Computed values

## rhombohedral BaBi2O4 (space group R-3m), atomically thin sheet, 2L
rVV10 results
cleavage energy: 0.43 J/m²

## 4H-SiC/a-Ga0.8Si0.2O0.97N0.42 interface
r²SCAN with hybrid band edges results
remark: a learned potential made the glass
hole barrier: 1.429 eV

## monoclinic FeGeVO5 (space group C2/c)
r²SCAN+U results
density: 4.51 g/cm³
energy above competing phases: 48 meV/atom

## orthorhombic CuCrTiSe4 (space group Imma)
r2SCAN results
electrons per atom (filled shells, Cu 3d): 9.7
band centre from the Fermi level (filled shells, Cu 3d): -2.33 eV
electrons per atom (filled shells, Cr 3d): 4.7
band centre from the Fermi level (filled shells, Cr 3d): -2.55 eV
electrons per atom (filled shells, Ti 3d): 2.6
band centre from the Fermi level (filled shells, Ti 3d): -3.08 eV

## Mg3VO4 (space group P2/c)
r²SCAN+U results
shear modulus: 127 GPa
Young's modulus: 306 GPa

## rhombohedral MgB9N (space group R-3m), N 1s core-level photoemission
HSE06 results
binding energy from the valence band top: 396.06 eV

## TaNbFe (space group Imma)
r2SCAN results
lowest optical phonon at the zone centre (negative if imaginary): -34.75 cm⁻¹

## monoclinic RbNiRhS3 (space group P21/m)
r2SCAN results
volume: 21.1 Å³ per atom

## rhombohedral FrKBr2 (space group R-3m)
HSE06 results
lowest optical phonon at the zone centre (negative if imaginary): 48.58 cm⁻¹

## orthorhombic C8H6Cl2O4 (space group Pnma), H vacancy, 8d site (0.05, 0.53, 0.73), in equilibrium with the host's decomposition products
r²SCAN+rVV10 with HSE06 band edges results
remark: further charges may be stable
formation energy with Fermi level at valence band top (charge +1): 0.61 eV
formation energy with Fermi level at valence band top (charge 0): -0.05 eV
formation energy with Fermi level at valence band top (charge -1): 2.44 eV

## monoclinic Fe2P2O7 (space group P21/c)
HSE06 results
sizes of the largest moments within atomic spheres (Fe): 3.44 μB

## orthorhombic Ag2ZnAl (space group Pmm2)
r2SCAN results
shear modulus: 25.5 GPa
Young's modulus: 70.6 GPa
Poisson ratio: 0.38
density: 7.97 g/cm³
hydrostatic bulk modulus: 99.9 GPa
universal anisotropy index: 9.1

## Ba3CeTiS6 (space group R-3c)
r²SCAN+rVV10 results
energy above hull: 0.0 meV/atom
cohesive energy: 5.45 eV/atom
density: 4.54 g/cm³

## monoclinic Ba2GeO4 (space group P21/c), free holes
r²SCAN + spin-orbit coupling results
Seebeck coefficient at 600 K (doping 1e+18 per cm³): 769 μV/K
Seebeck coefficient at 600 K (doping 1e+19 per cm³): 571 μV/K
Seebeck coefficient at 600 K (doping 1e+20 per cm³): 374 μV/K
Seebeck coefficient at 600 K (doping 1e+21 per cm³): 184 μV/K

## hexagonal SrAuAs (space group P-6m2)
PBEsol results
elastic constant C13: 26.27 GPa
elastic constant C33: 84.67 GPa
elastic constant C44: 24.81 GPa
Poisson's ratio (Hill average): 0.288
longitudinal speed of sound in a polycrystal: 3.608 km/s
transverse speed of sound in a polycrystal: 1.969 km/s

## monoclinic HfTiS6 (space group Pm)
r²SCAN + spin-orbit coupling results
remark: The undoped crystal's own electrons and holes change the coefficient by 10 μV/K or more up to 10¹⁹ per cm³ at 900 K, and the second set's often at heavier doping and lower temperature too. Those values hang on the gap, and on giving electrons and holes the same relaxation time. r2SCAN usually makes a gap too narrow. HSE06 gives these bands a gap of 1.46 eV
undoped conductivity over relaxation time (best conducting, 600 K): 0.0050 ×10¹⁸ per Ω m s
undoped conductivity over relaxation time (best conducting, 900 K): 0.15 ×10¹⁸ per Ω m s
undoped conductivity over relaxation time (second, 600 K): 0.0021 ×10¹⁸ per Ω m s
undoped conductivity over relaxation time (second, 900 K): 0.045 ×10¹⁸ per Ω m s
undoped conductivity over relaxation time (third, 600 K): 0.00015 ×10¹⁸ per Ω m s
undoped conductivity over relaxation time (third, 900 K): 0.0039 ×10¹⁸ per Ω m s